At the GFN1-xTB (tight binding) level, monoclinic Ga2AlBP4 (Cm, monoclinic) shows a volume of the unit cell of 311.9 Å³ and a number of atoms in the cell of 16. At the DFT (r2SCAN) level, Sr3HfMn2O9 (P4mm) shows a cell volume of 180.8 Å³ and a number of formula units Z of 1. At the PBE+D3(BJ) level, monoclinic Sb2S3 (C2/m, monoclinic) shows a cell volume V (Z = 4) of 476.5 Å³ and a volume per atom of 23.83 Å³. According to GAM, trigonal VNb3C2N2 (P3m1, trigonal) has a volume of the unit cell (Z = 1) of 84.89 Å³ and a volume per atom of 10.61 Å³. According to DFT (r2SCAN), orthorhombic InSBr (Pmn2_1, orthorhombic) has a cell volume of 185.0 Å³ and a number of formula units Z of 2. At the DFT (PBEsol) level, tetragonal SnS2 (I-42d, tetragonal) shows a cell volume V of 332.3 Å³ and a number of atoms in the cell of 12. At the DFT (r2SCAN) level, orthorhombic CaMg6Ga (Amm2, orthorhombic) shows a unit cell volume of 374.7 Å³ and a number of atoms in the cell of 16. According to r2SCAN+rVV10, rhombohedral Sn3Te4 (R-3m, rhombohedral) has a conventional cell volume (hexagonal axes, Z = 3) of 667.4 Å³ and a volume per atom of 31.78 Å³. According to LAK, MAX-phase V2GaC has a unit cell volume (8 atoms) of 97.01 Å³ and a volume per atom of 12.13 Å³. According to DFT (r2SCAN), BaCaSiS4 (Pnma) has a cell volume V of 725.5 Å³ and a number of atoms in the cell of 28. According to DFT (PBEsol), tetragonal LuCu2Ni2In (P-4m2, tetragonal) has a cell volume V of 170.4 Å³, a number of formula units Z of 2 and a volume per atom of 14.20 Å³. At the PET-OMat-S (machine-learned potential) level, cubic Ti2C shows a conventional cell volume (Z = 16) of 644.6 Å³. According to DFT (r2SCAN), antiperovskite Lu3InN has a unit cell volume (5 atoms) of 101.0 Å³. According to hybrid DFT (HSE06), tetragonal TaNb3Co4 (I4mm, tetragonal) has a unit cell volume (16 atoms) of 223.3 Å³. According to DFT (r2SCAN), rhombohedral Ba2ZrTeO6 (R-3, rhombohedral) has a conventional cell volume (hexagonal axes) of 462.6 Å³, a number of atoms in the cell of 30 and a volume per atom of 15.42 Å³. According to DFT (PBE), rock-salt CrN (Fm-3m) (remark: not the ground state) has a volume of the unit cell of 71.54 Å³ and a number of atoms in the cell of 8. At the PET-OMat-S (machine-learned potential) level, ZnPd2In (P63/mmc) shows a conventional cell volume of 143.9 Å³ and a number of formula units Z of 2. At the DFT (PBEsol) level, trigonal TiWCN (P3m1, trigonal) shows a cell volume V (4 atoms) of 40.19 Å³ and a volume per atom of 10.05 Å³. At the DFT (r2SCAN) level, tetragonal ScZrAg4 (P4/mmm, tetragonal) shows a volume of the conventional unit cell (Z = 1) of 112.3 Å³. At the PBEsol+D3 level, hexagonal Li3As (P6_3/mmc, hexagonal) shows a unit cell volume (Z = 2) of 121.9 Å³. According to hybrid DFT (HSE06), tetragonal PtLi2Cu4 (I4/mmm, tetragonal) has a conventional cell volume (Z = 2) of 196.2 Å³. According to PET-MAD-S 1.6 (machine-learned potential), monoclinic Rb2CaBr4 (C2/m, monoclinic) has a cell volume (Z = 2) of 497.7 Å³. According to rev-vdW-DF2, TiMoSn2S8 (P2/m) has a cell volume of 250.6 Å³ and a number of atoms in the cell of 12. According to LAK, cubic MnSTe (F-43m, cubic) has a volume of the unit cell (Z = 16) of 976.3 Å³. According to PET-OMAD-S (machine-learned potential), YGa2AlN4 (Pm) has a volume of the unit cell of 100.6 Å³ and a number of formula units Z of 1. At the DFT (PBEsol) level, CsRbSr2As2 (P4mm) shows a unit-cell volume of 235.5 Å³, a number of atoms in the cell of 6 and a volume per atom of 39.26 Å³. At the EAM (force field) level, tetragonal TiCu8 (I4/mmm, tetragonal) shows a conventional cell volume of 223.9 Å³ and a number of atoms in the cell of 18. According to MEAM (force field), B2 NiAl (Pm-3m) has a cell volume (2 atoms) of 23.81 Å³. At the DFT (PBEsol) level, BeTl2GeTe4 (Fmm2) shows a cell volume V (Z = 12) of 2682 Å³. At the DFT (PBEsol) level, trigonal Pd3PtP2Te6 (P-3m1, trigonal) shows a conventional cell volume (12 atoms) of 266.7 Å³. According to DFT (r2SCAN), tetragonal LiMnSi (P4/nmm, tetragonal) has a unit cell volume (6 atoms) of 93.24 Å³ and a volume per atom of 15.54 Å³. According to r2SCAN+rVV10, In24VSi11S36 (P1) has a cell volume (Z = 1) of 1807 Å³ and a volume per atom of 25.10 Å³.